Computed values

At the r2SCAN+rVV10 level, orthorhombic Y2BaSe4 (#62) (temperature: 600 K) shows a median phonon MFP for thermal transport of 12 nm, a median vg (heat carriers) of 2.0 km/s and a median lifetime of the phonons responsible for heat conduction of 5.3 ps. According to DFT-r2SCAN, orthorhombic Pt6MnSc5 (#71) has a largest magnetic moment from the spin density integrated over an atomic sphere of 4.30 μ_B. At the r2SCAN+U level, trigonal IrNpSrO6 (#163) shows an O 2p orbital occupancy per atom of 4.7 and an occupied O 2p band center relative to the valence band maximum of -3.70 eV. According to DFT-r2SCAN, a (110)-oriented surface of tetragonal Mo2O5 (#82) has a specific surface energy of 0.8 J/m2. According to r2SCAN with HSE06 band edges, a Sn atom occupying a Sb lattice site in half-Heusler PtTbSb (in the growth regime where the defect forms most readily) has a formation energy with the Fermi level at midgap of -0.42 eV. At the DFT-r2SCAN level, orthorhombic Zn4AuLa (#63) shows a N(EF) including spin-orbit coupling of 0.54 per eV per atom. At the r2SCAN shifted to the HSE06 gap level, tetragonal PdRb2F4 (#123) shows a refractive index n (λ → ∞) of 1.51, a high-frequency dielectric constant ε∞ of 2.28, a n at 589 nm of 1.52, a Δn(λ → ∞) of 0.030, an optical birefringence at 589 nm of 0.031 and an Abbe's number of 51. According to DFT-r2SCAN, Nb9VO25 (I-4) (gap: HSE06, wavelength: 589, thickness: 500) has a calculated Kane energy parameter of the lowest vertical band-to-band transition of 0.00 eV. According to DFT-r2SCAN, orthorhombic Cu3SiO4 (#67) has a magnetic moment of 0.0 μB/atom. According to DFT-PBEsol, tetragonal Ga2TiMg (#123) (-0.8% uniaxial strain parallel to [001]) has a lowest zone-center optical phonon frequency (negative if imaginary) of 144.8 cm^-1. At the MACE-MPA-0 (machine-learned potential) level, tetragonal CuRu2Zr3 (#123) shows an E_form of -0.4 eV per atom. According to DFT-r2SCAN, hexagonal GdFrO2 (#194) has a stiffness coefficient c11 of 181 GPa, a stiffness coefficient c12 of 58.1 GPa, a stiffness coefficient c13 of 32.4 GPa, a stiffness coefficient c33 of 138 GPa and a stiffness coefficient c44 of 19.6 GPa.